formula, space group, case, functional, remark, calculated band gap [eV], experiment
CrAlIn2O6, R3, -, r2SCAN+U, -, 2.29, -
K2AgPS4, P-1, -, hybrid DFT (HSE06), -, 3.42, -
Sc2Au2Sn, P4/mbm, -, hybrid DFT (HSE06), -, 0.00, -
TaSnTe2, P63/mmc, -, hybrid DFT (HSE06), -, 0.00, -
LiEuGe2, Pnma, -, DFT (r2SCAN), -, 0.00, -
Al5Pt2Ba, Immm, -, DFT (r2SCAN), -, 0.00, -
In3GaSb4, I-42m, -, hybrid DFT (HSE06), -, 0.43, -
Al2PSb, Cm, keeping the Ga2PSb lattice, PBEsol+D3, -, 0.71, -
CdSnSeTe, P63mc, -, RS-DDH, -, 0.83, -
CdDyCsSe3, Cmcm, -, DFT (PBEsol), 4f levels left out, 2.06, "band gap 2.51 eV (single crystal, (001) face)"
hetaerolite (Mn2ZnO4), -, -, hybrid DFT (HSE06), -, 3.09, "band gap 1.7 eV (spinel, p-type)"
Y8Si5C, I-4, +1.2% equibiaxial strain in (001), HSEsol, -, 0.00, -
AlPt12Fe3, P4/mmm, "ε_biax = +2.25% in the (001) plane, all other strains zero", hybrid DFT (HSE06), -, 0.00, -
ZnKSb, P-6m2, -, hybrid DFT (HSE06), -, 1.24, -
SnBaNa, Imm2, -, hybrid DFT (HSE06), -, 0.16, -
Pt3YP, P4mm, -2% equibiaxial strain in (001), MS-PBEl, -, 0.00, -